First-principles data

[G0W0 from r2SCAN] wurtzite beryllium selenide: computed QP gap at the G0W0 level = 4.84 eV; vs lab value: BeSe (F-43m): band gap = 4.2 eV